Computed values

- ScGaO3 (R3c): DFT (PBE) cell volume V (hexagonal axes) 330.6 Å³, number of formula units Z 6
- Mg2GeSiO6 (Cc): rigid-ion Morse (force field) (remark: doubtful: this method may have relaxed the cell to another structure than the given one) volume of the unit cell 465.7 Å³, number of formula units Z 4
- GaF3·2H2O (C2/m): r2SCAN+rVV10 unit cell volume (Z = 2) 177.2 Å³
- YHfN2 (R-3m): DFT (r2SCAN) volume of the unit cell (hexagonal axes) 154.6 Å³, number of atoms in the cell 12, volume per atom 12.88 Å³
- Sb2TeSe2 (C2/m): DFT (r2SCAN) unit cell volume 626.2 Å³, number of atoms in the cell 20
- AuCuSn2 (P-6m2): DFT (PBE) volume of the unit cell 172.0 Å³, number of formula units Z 2, volume per atom 21.50 Å³
- KRhSe2 (P-3m1): hybrid DFT (HSE06) cell volume V (Z = 1) 91.80 Å³
- Cs2KGaCl6 (F-43m): PET-OMat-S (machine-learned potential) unit cell volume (Z = 4) 1431 Å³
- Ta4AuC2Sb (P-6m2): PET-MAD-S 1.6 (machine-learned potential) conventional cell volume (Z = 1) 121.2 Å³, volume per atom 15.16 Å³
- La2ZrN3 (P-3m1): DFT (r2SCAN) unit cell volume 95.04 Å³, number of formula units Z 1
- BaBe2V2O8 (P-3): r2SCAN+rVV10 unit cell volume (Z = 1) 165.0 Å³
- Cu3FeS4 (P-43m): hybrid DFT (HSE06) unit-cell volume 158.0 Å³, number of formula units Z 1
- Co5Mo3 (P4/mmm): DFT (PBEsol) (remark: doubtful: it relaxed to a cell whose proportions differ from the given one's by over 8%) unit cell volume (8 atoms) 97.10 Å³
- IrCo7 (Fmmm): PET-OMat-S (machine-learned potential) volume of the conventional unit cell (Z = 4) 365.3 Å³
- CrMnAs2 (P-3m1): DFT (r2SCAN) unit cell volume (4 atoms) 69.60 Å³
- Ca5(BO3)3F (Cm): DFT (r2SCAN) unit cell volume 452.2 Å³, number of atoms in the cell 36, volume per atom 12.56 Å³
- wurtzite zinc oxide: DFT (PBEsol) unit-cell volume (4 atoms) 47.16 Å³
- LaCo2B2 (I4/mmm): DFT (r2SCAN) unit cell volume (10 atoms) 131.7 Å³
- MgZnF4 (I41/amd): PBE+D3 volume of the conventional unit cell 251.9 Å³, number of formula units Z 4
- RuB2 (Pmmn): DFT (r2SCAN) volume of the unit cell (6 atoms) 53.77 Å³
- Zr4CoCu3Si4As4 (P-42m): DFT (r2SCAN) unit cell volume 257.1 Å³, number of formula units Z 1
- PbSi7C4Ge4 (P3m1): GFN1-xTB (tight binding) unit cell volume 279.0 Å³, number of formula units Z 1, volume per atom 17.44 Å³
- VMnCoPt (Pmmm): BLYP (remark: doubtful) unit cell volume (4 atoms) 54.62 Å³
- Sr2Si (P-62m): DFT (PBE) unit cell volume 302.2 Å³, number of atoms in the cell 9